First-principles data

cubic CdS (110)/cubic GaAs (110) junction | r2SCAN+rVV10 | ideal work of separation: 1.43 J m-2 | shortest film–substrate distance: 2.34 Å | dipole-induced potential shift at the interface: 0.0563 eV